Simulation summary

InRuI6 (space group C2), isolated sheet, 1-layer by r²SCAN+D3(BJ) → net magnetization 0.1 μB/atom
In5Mn3O12 (space group P-6m2) by r2SCAN → net magnetization 0.0 μB/atom
CePd2Ga3 (space group P6/mmm) by r2SCAN → net magnetization 0.0 μB/atom
V2Cs3Br9 (space group P63/mmc) by r²SCAN+U+rVV10 → net magnetization 0.3 μB/atom